Calculated properties

| crystal | symmetry | theory | remark | calculated band-gap energy [eV] |
|---|---|---|---|---|
| Ag4V2O7 (silver pyrovanadate) | Pbca | PBE+D3 | it relaxed far from the starting structure | 1.30 |
| AsGaSZn | R3m | PBEsol+D3(BJ) | - | 0.90 |